Computed values

We ran r2SCAN+rVV10 on monoclinic C$_5$H$_6$ClN$_3$ (P2$_1$/c) and found that its average atomic basin volume of carbon from Bader analysis is 8.3 Å3, its average atomic basin volume of hydrogen from Bader analysis is 5.7 Å3, its average atomic basin volume of nitrogen from Bader analysis is 14.8 Å3 and its average atomic basin volume of chlorine from Bader analysis is 30.3 Å3.